{"compound": "CuIrHf4", "space_group": "P4/mmm", "method": "DFT (r2SCAN)", "cell volume V (6 atoms) [Å³]": 112.3, "volume per atom [Å³]": 18.71}
{"compound": "Sm4Si2O7Se3", "space_group": "I41/amd", "method": "DFT (r2SCAN)", "cell volume V [Å³]": 2052, "number of formula units Z": 8}
{"compound": "osmium monoboride (OsB)", "space_group": "I41md", "method": "DFT (r2SCAN)", "cell volume V (Z = 4) [Å³]": 82.96}
{"compound": "Al2Pd2MgBa", "space_group": "P-3m1", "method": "HISS+SOC", "cell volume V (6 atoms) [Å³]": 134.1}
{"compound": "orthorhombic zinc tin nitride", "space_group": "Pna21", "method": "r2SCAN+rVV10", "cell volume V (Z = 4) [Å³]": 213.6}
{"compound": "CuY2Mg", "space_group": "P4/mmm", "method": "optB88-vdW", "cell volume V [Å³]": 96.01, "number of atoms in the cell": 4}
{"compound": "Ge2SSe", "space_group": "Amm2", "method": "rev-vdW-DF2", "cell volume V [Å³]": 172.8, "number of atoms in the cell": 8}
{"compound": "CoIrScGe", "space_group": "F-43m", "method": "PET-OMat-S (machine-learned potential)", "cell volume V [Å³]": 233.9, "number of formula units Z": 4, "volume per atom [Å³]": 14.62}
{"compound": "HfCe3O8", "space_group": "Pm-3m", "method": "DFT (r2SCAN)", "cell volume V [Å³]": 152.6, "number of formula units Z": 1}
{"compound": "C4H7I2NS2", "space_group": "Cc", "method": "PET-MAD-S 1.6 (machine-learned potential)", "cell volume V [Å³]": 1014, "number of formula units Z": 4}
{"compound": "Pt2GaSi", "space_group": "P4/mmm", "method": "PET-OMat-S (machine-learned potential)", "cell volume V [Å³]": 60.72, "number of formula units Z": 1}
{"compound": "Mo3CAs", "space_group": "Cmcm", "method": "hybrid DFT (HSE06)", "cell volume V (20 atoms) [Å³]": 267.0}
{"compound": "TaSrO2", "space_group": "C2/m", "method": "hybrid DFT (HSE06)", "cell volume V (8 atoms) [Å³]": 104.2}
{"compound": "FeNa2H5", "space_group": "Cm", "method": "DFT (r2SCAN)", "cell volume V (Z = 4) [Å³]": 321.0}
{"compound": "Al5NbTi2", "space_group": "I4/mmm", "method": "DFT (r2SCAN)", "cell volume V [Å³]": 253.9, "number of atoms in the cell": 16}
{"compound": "inverse Heusler GaCoFe2", "method": "BEEF-vdW", "cell volume V [Å³]": 192.8, "number of formula units Z": 4}